First-principles data

## SnCa<sub>8</sub>O<sub>10</sub> in Pmma, orthorhombic, no spin
r2SCAN meta-GGA results
calculated density: 3.68 g cm⁻³
E<sub>coh</sub> per atom: 5.55 eV atom⁻¹

## α-platinum dioxide in P6<sub>3</sub>mc, hexagonal, F<sub>O</sub>, site 2a at 0 0 0.11
DD-RSH-CAM results
E(0/1+) - E<sub>VBM</sub>: 1.64 eV
E<sub>CBM</sub> - E(0/1+): 1.94 eV

## GaInS<sub>3</sub>(010) in Cmc2<sub>1</sub>, orthorhombic
r2SCAN+rVV10 results
surface energy: 0.14 J m-2

## Mg2RhAg in P4/mmm
r2SCAN meta-GGA results
elastic stiffness constant C<sub>11</sub>: 144 GPa
elastic stiffness constant C<sub>12</sub>: 72.0 GPa
elastic stiffness constant C<sub>13</sub>: 76.0 GPa
elastic stiffness constant C<sub>33</sub>: 98.7 GPa
elastic stiffness constant C<sub>44</sub>: 61.0 GPa
elastic stiffness constant C<sub>66</sub>: 67.0 GPa

## ordered Y<sub>2</sub>Se<sub>0.5</sub>S<sub>2.5</sub> in C2/m, monoclinic
r2SCAN meta-GGA results
calculated direct band gap: 0.88 eV

## neodymium magnesium titanate in P2<sub>1</sub>/c, monoclinic
r2SCAN meta-GGA results
highest polar longitudinal optical phonon frequency: 685 cm⁻¹

## InZnMg in C2/m, monoclinic
DFT-LDA results
remark: doubtful: it includes the strain energy of another functional's geometry
formation enthalpy: -0.06 eV atom⁻¹

## LaY3Pt2 in Pmc21
r2SCAN meta-GGA results
volume per atom: 26.1 Å³ per atom

## B3 beryllium telluride, +0.75% uniaxial strain along [001]
N12-SX results
calculated band-gap energy: 2.71 eV
measured: unstrained BeTe (F-43m): band gap = 2.8 eV (indirect)

## AgK<sub>5</sub>P<sub>2</sub> in P6<sub>3</sub>/mmc, hexagonal
HSE06 hybrid DFT results
calculated band-gap energy: 1.19 eV

## In<sub>2</sub>ScSe<sub>4</sub> in R-3m, rhombohedral, 2D form, 1 layer
rev-vdW-DF2 results
cleaving energy: 0.30 J m-2

## zinc-blende boron nitride
PBE+D3 results
formation enthalpy: -1.28 eV atom⁻¹
measured: formation enthalpy = -266.1 kJ/mol (cubic (c-BN), 298 K)

## Zn<sub>8</sub>Cd<sub>7</sub>SrTe<sub>12</sub>Se<sub>4</sub> in P1, triclinic
HSEsol results
net magnetic moment μ: 0.00 Bohr magnetons per atom

## La<sub>2</sub>B<sub>8</sub>O<sub>15</sub> in P2/c, monoclinic
r2SCAN meta-GGA results
shear modulus of elasticity: 124 GPa
Young's modulus: 304 GPa

## Al<sub>2</sub>MgSiC<sub>3</sub> in P2<sub>1</sub>/c, monoclinic
HSEsol results
calculated band-gap energy: 1.82 eV

## KSbBr<sub>6</sub> in P4<sub>2</sub>/m, tetragonal
r2SCAN+rVV10 results
E(VB) − E(VB−1): 0.00 eV

## Cd<sub>3</sub>Mg<sub>2</sub>SSe<sub>4</sub> in R3m, rhombohedral
r2SCAN meta-GGA results
lowest optical phonon frequency at Γ (imaginary shown as negative): 26.18 cm⁻¹
direction-averaged optical dielectric constant: 5.336
directionally averaged long-wavelength refractive index: 2.310

## GaZr<sub>5</sub>Sb<sub>3</sub> in P6<sub>3</sub>/mcm, hexagonal
r2SCAN meta-GGA results
principal EFG component V<sub>zz</sub> at the Ga site: 4.55 ×10²¹ V/m²
quadrupole asymmetry parameter for gallium: 0.00
size of the Ga NMR quadrupolar coupling C<sub>Q</sub>: 18.8 MHz
highest zero-field quadrupole resonance frequency of the Ga nuclei: 9.40 MHz
principal EFG component V<sub>zz</sub> at the Sb site: -6.36 ×10²¹ V/m²
quadrupole asymmetry parameter for antimony: 0.79

## Ba2Cu2SbP in P-6m2
r2SCAN+rVV10 results
unscreened free-carrier plasma energy ħω_p: 1.65 eV
lowest unscreened intraband plasma energy over electric-field directions: 0.91 eV
lowest-energy plasmon: 0.62 eV
optical transparency window width ΔE above the plasmon: 0.39 eV
solar absorptance of an opaque sample: 64 %
T<sub>lum</sub> (film thickness 10 nm): 35 %

## Y2V2O7 in P-1
r2SCAN+U results
distance to the convex hull: 79 meV per atom
calculated density: 4.07 g cm⁻³

## Ti6MnTe2 in P-62m
r2SCAN meta-GGA results
R(450 nm): 51 %
R(550 nm): 51 %
R(633 nm): 56 %
R(650 nm): 57 %

## IrRbTe<sub>2</sub> in P-3m1, trigonal
r2SCANh results
volume per atom: 29.4 Å³ per atom

## Sn<sub>3</sub>Ba<sub>2</sub>O<sub>8</sub> in C2/m, monoclinic, hole-type charge carriers
HSE06+SOC results
peak thermoelectric power factor per relaxation time at 300 K: 9.3 ×10¹⁰ W/(m K² s)
peak thermoelectric power factor per relaxation time at 600 K: 15 ×10¹⁰ W/(m K² s)
peak thermoelectric power factor per relaxation time at 900 K: 20 ×10¹⁰ W/(m K² s)

## W<sub>3</sub>TaS<sub>6</sub>Se<sub>2</sub> in Pmm2, orthorhombic, Br<sub>Se</sub>, 1 in 4
HSE06+D3(BJ) results
remark: doubtful: it includes the strain energy of another functional's geometry
substitutional energy: -0.27 eV